Calculated properties

## BiPCl (space group C2/m)
r²SCAN+rVV10 results
electrons per atom (filled shells, Bi 6s): 1.9
band centre from the valence band top (filled shells, Bi 6s): -10.60 eV
electrons per atom (filled shells, Bi 6p): 2.3
electrons per atom (filled shells, P 3p): 3.6
electrons per atom (filled shells, Cl 3p): 5.5
band centre from the valence band top (filled shells, Cl 3p): -3.44 eV